Q: What does r²SCAN+rVV10 give for triclinic Y7Cu3Te12 in P1, No. 1?
A: The distance to the next valence band is 0.00 eV.

Q: What does r2SCAN give for Ti4Co7Sn6 in R-3m?
A: The log moment slope with log volume is 1.99 and the hydrostatic bulk modulus is 119 GPa.

Q: What does r²SCAN+rVV10 give for monoclinic AgHgSe in C2/m, No. 12?
A: The electron mass (at 17° from [10−1]) is 0.13 m_e, the electron mass (along b) is 0.64 m_e and the electron mass (along [101]) is 1.8 m_e.

Task: estimate the r²SCAN+rVV10 result for monoclinic Sr2PtP in P2_1/m, No. 11.
Answer: states at the Fermi level 0.50 per eV per atom